Simulation summary

Compound, Symmetry, Theory, Remark, Magnetic moment [μB per atom]
V2Ni9As (vanadium nickel arsenide), P4/mmm, r2SCAN, -, 0.15
hauerite (MnS2), Pa-3, PBEsol, -, 0.34
Ni3BeSi4 (nickel beryllium silicide), R-3m, r2SCAN, -, 0.00
Mn4AlSnGe (manganese aluminum tin germanide), C2/m, r2SCAN, the magnetic order is undecided, 0.00